Computed values

Calculations on Ir5ZnGa4 [P4/mmm] with r²SCAN yield a resistivity times mean free path along worst axis of 25.5 ×10⁻¹⁶ Ω m².
With r²SCAN, we obtain for CsRbGa₂As₂O₇ [Imm2] a hole mass (along b) of 1.1 m_e and a hole mass (along a) of 8.6 m_e.
With r²SCAN, we obtain for Sc₄InN₃ [P6₃/mmc] a free path beyond which half of the heat is carried at 300 K by the Boltzmann equation in r2SCAN of 22.9 nm and a share of the heat-carrying phonons' scattering that is by four-phonon collisions at 300 K by the Boltzmann equation in r2SCAN of 4.9 %.
Calculations on Ca₃Cu₄Ge₄ [Immm] with r²SCAN yield a reflectance (450 nm) of 40 %, a reflectance (550 nm) of 46 %, a reflectance (633 nm) of 48 % and a reflectance (650 nm) of 48 %.
With r²SCAN, we obtain for La3Rh2(CN)2N [I4/mmm] an electrons per atom (filled shells, La 5d) of 1.6, a band centre from the Fermi level (filled shells, La 5d) of -3.14 eV, an electrons per atom (filled shells, La 4f) of 0.2, a band centre from the Fermi level (filled shells, La 4f) of -2.58 eV, an electrons per atom (filled shells, Rh 4d) of 8.1 and a band centre from the Fermi level (filled shells, Rh 4d) of -3.27 eV.
Calculations on valence-band holes in orthorhombic TiNiSi [Pnma] with r2SCAN + spin-orbit coupling (remark: The undoped crystal's own electrons and holes change the coefficient by 10 μV/K or more up to 10²¹ per cm³ at 300 K, up to 10²¹ at 600 K and up to 10²¹ at 900 K, and the second set's often at heavier doping and lower temperature too. Those values, of which some even have their sign reversed, hang on the overlap, and on giving electrons and holes the same relaxation time. HSE06 gives these bands no gap) yield a highest power factor over relaxation time (300 K) of 7.1 ×10¹⁰ W/(m K² s), a highest power factor over relaxation time (600 K) of 3.6 ×10¹⁰ W/(m K² s) and a highest power factor over relaxation time (900 K) of 0.23 ×10¹⁰ W/(m K² s).
With r2SCAN+U, we obtain for Cs₇Fe₄F₁₅ [P2₁/c] an energy above hull of 9 meV/atom and a density of 4.65 g/cm³.
With r²SCAN, we obtain for Zr₂VAu [P4/mmm] a mean spins with what they induce (V) of 1.76 μB.